Computed values

r²SCAN with HSE06 band edges predicts that the point defect N(O) in Sr4O(SeO3)Se2 (Pm, no. 6) (Wyckoff position 2c at (0.18, 0.14, 0.36), growth conditions giving the defect its lowest formation energy) (remark: further charges may be stable) has an energy of defect formation with the Fermi level at the gap centre of 2.34 eV. r²SCAN predicts that TiTaNi3 (C2/m, no. 12) has a calculated VBM–CBM gap of 0.0 eV. GW (G0W0 from r²SCAN) gives Bi3O2S3 (I4/mmm, no. 139) a calculated smallest valence-to-conduction band separation at the same k-point of 0.96 eV, a Z factor at the valence band edge of 0.76, a quasiparticle renormalization factor Z at the CBM of 0.79, a calculated E_gap with SO coupling of 0.53 eV and a calculated SOC-corrected minimum direct gap of 0.53 eV. r²SCAN gives a crystalline W3TiN4 electrode on amorphous Al2O3, with 2 interfacial O atoms per nm² (remark: a learned potential made the glass) a Φm,vac (separated metal slab) of 4.686 eV and a work of separation W_sep without relaxation of 2.648 J m-2.